Simulation summary

When Y2O2Se (yttrium oxyselenide) (P63/mmc, #194) is calculated with DFT (r2SCAN), the hole effective mass in the ab plane is 0.71 m0 and the hole eff. mass (c direction) is 4.6 m0.